[HSE06 hybrid DFT] Al1 Co1 F6 in P-1, #2: calculated band gap = 3.97 eV
[r2SCAN meta-GGA] Fe4 Ni1 W1 in F-43m, #216: wavelength (dip in reflectance) = 480 nm, reflectance (dip in reflectance) = 52 %